Calculated properties

r²SCAN predicts that YPd2Pt3 [P6/mmm] has an yttrium 4d occupation number per atom of 1.8, a barycentre of the filled part of the Y 4d band referenced to the Fermi energy of -3.10 eV, a palladium 4d occupation number per atom of 9.3, a barycentre of the filled part of the Pd 4d band referenced to the Fermi energy of -3.08 eV, a platinum 5d occupation number per atom of 9.0 and a barycentre of the filled part of the Pt 5d band referenced to the Fermi energy of -3.40 eV.
r²SCAN predicts that Y$_2$Cu [C2/m, no. 12] has an yttrium 4d occupation number per atom of 2.1, a barycentre of the filled part of the Y 4d band referenced to the Fermi energy of -1.39 eV, a copper 3d occupation number per atom of 9.7 and a barycentre of the filled part of the Cu 3d band referenced to the Fermi energy of -3.39 eV.
r2SCAN+rVV10 gives Ca$_2$AuBi [P4/mmm, no. 123] a gold 5d occupation number per atom of 9.8, a barycentre of the filled part of the Au 5d band referenced to the Fermi energy of -4.63 eV, a bismuth 6s occupation number per atom of 1.9, a barycentre of the filled part of the Bi 6s band referenced to the Fermi energy of -11.05 eV, a bismuth 6p occupation number per atom of 4.3 and a barycentre of the filled part of the Bi 6p band referenced to the Fermi energy of -2.52 eV.
r²SCAN gives Ba$_2$Ag$_2$Au [C2/m, no. 12] a barium 5p occupation number per atom of 6.0, a barycentre of the filled part of the Ba 5p band referenced to the Fermi energy of -14.29 eV, a silver 4d occupation number per atom of 9.9, a barycentre of the filled part of the Ag 4d band referenced to the Fermi energy of -4.91 eV, a gold 5d occupation number per atom of 9.8 and a barycentre of the filled part of the Au 5d band referenced to the Fermi energy of -4.51 eV.
r²SCAN predicts that La4PdC [C2/c] has a carbon 2p occupation number per atom of 3.1 and a barycentre of the filled part of the C 2p band referenced to the Fermi energy of -2.00 eV.
r2SCAN+rVV10 gives C$_8$H$_4$ClNO$_2$Te [P2$_1$/c, no. 14] a chlorine 3p occupation number per atom of 5.5 and an occupied Cl 3p band center relative to the valence band maximum of -2.43 eV.
r²SCAN predicts that PuPt3 [Pm-3m] has a plutonium 6d occupation number per atom of 2.8, a barycentre of the filled part of the Pu 6d band referenced to the Fermi energy of -4.07 eV, a plutonium 5f occupation number per atom of 5.1, a barycentre of the filled part of the Pu 5f band referenced to the Fermi energy of -1.63 eV, a platinum 5d occupation number per atom of 8.9 and a barycentre of the filled part of the Pt 5d band referenced to the Fermi energy of -3.44 eV.
r²SCAN predicts that K$_2$NaO(NO$_2$) [I4cm, no. 108] has a potassium 3p occupation number per atom of 6.0, an occupied K 3p band center relative to the valence band maximum of -13.41 eV, a nitrogen 2p occupation number per atom of 2.5, an occupied N 2p band center relative to the valence band maximum of -8.12 eV, an oxygen 2p occupation number per atom of 4.6 and an occupied O 2p band center relative to the valence band maximum of -3.40 eV.
r²SCAN predicts that TaOs$_3$Be$_8$ [P3m1, no. 156] has a tantalum 5d occupation number per atom of 3.8, a barycentre of the filled part of the Ta 5d band referenced to the Fermi energy of -3.45 eV, an osmium 5d occupation number per atom of 6.8 and a barycentre of the filled part of the Os 5d band referenced to the Fermi energy of -3.60 eV.
r2SCAN+rVV10 gives BaPaBr6 [C2/m] a barium 5p occupation number per atom of 6.0, an occupied Ba 5p band center relative to the valence band maximum of -13.62 eV, a protactinium 6d occupation number per atom of 2.2, a protactinium 5f occupation number per atom of 1.8, an occupied Pa 5f band center relative to the valence band maximum of -1.30 eV and a bromine 4p occupation number per atom of 5.4.
r²SCAN predicts that Ni$_4$Ge$_3$Si [Pm, no. 6] has a silicon 3p occupation number per atom of 2.8 and a barycentre of the filled part of the Si 3p band referenced to the Fermi energy of -4.40 eV.
r²SCAN predicts that Sr2GaGe3 [Cm] has a germanium 4p occupation number per atom of 3.1 and a barycentre of the filled part of the Ge 4p band referenced to the Fermi energy of -2.86 eV.
r²SCAN gives SmPdSi [Pnma, no. 62] a samarium 5d occupation number per atom of 2.1, a barycentre of the filled part of the Sm 5d band referenced to the Fermi energy of -2.47 eV, a palladium 4d occupation number per atom of 9.2, a barycentre of the filled part of the Pd 4d band referenced to the Fermi energy of -3.53 eV, a silicon 3p occupation number per atom of 3.0 and a barycentre of the filled part of the Si 3p band referenced to the Fermi energy of -2.53 eV.
r²SCAN gives La3YN4 [Pm-3m] a lanthanum 5d occupation number per atom of 1.5, an occupied La 5d band center relative to the valence band maximum of -1.91 eV, a lanthanum 4f occupation number per atom of 0.2, an occupied La 4f band center relative to the valence band maximum of -1.39 eV, an yttrium 4d occupation number per atom of 1.4 and an occupied Y 4d band center relative to the valence band maximum of -1.84 eV.
r2SCAN+rVV10 predicts that MgBe$_2$Te$_3$ [Cc, no. 9] has a tellurium 5s occupation number per atom of 1.6, an occupied Te 5s band center relative to the valence band maximum of -10.78 eV, a tellurium 5p occupation number per atom of 4.5 and an occupied Te 5p band center relative to the valence band maximum of -2.30 eV.
r²SCAN predicts that YNb$_4$S$_8$ [P6$_3$/mmc, no. 194] has an yttrium 4d occupation number per atom of 1.7, a niobium 4d occupation number per atom of 4.1, a sulfur 3p occupation number per atom of 4.5 and a barycentre of the filled part of the S 3p band referenced to the Fermi energy of -3.71 eV.